formula, space group, functional, remark, result
Nb₂CN, P4/mmm, DFT (PBEsol), -, unit cell volume (Z = 1) 43.03 Å³
NiCu, Pnma, r2SCAN meta-GGA, doubtful, cell volume V (16 atoms) 174.9 Å³; volume per atom 10.93 Å³
AmSiO₄, I4₁/amd, r2SCAN meta-GGA, -, unit cell volume (Z = 4) 301.0 Å³
BiInS₂Te, Imm2, PET-OMAD-S (machine-learned potential), -, cell volume 653.5 Å³; number of atoms in the cell 20
AcNiTcO6, P312, r2SCAN+U, -, cell volume V 123.1 Å³; number of formula units Z 1
Ga₂AlTe₃, C2/m, rVV10, -, unit cell volume (Z = 4) 759.6 Å³; volume per atom 31.65 Å³
NiSi2, Fm-3m, r2SCAN meta-GGA, -, cell volume 156.1 Å³; number of formula units Z 4
Ba₂U₂O₇, Imma, HSE06 hybrid DFT, -, conventional cell volume 755.9 Å³; number of atoms in the cell 44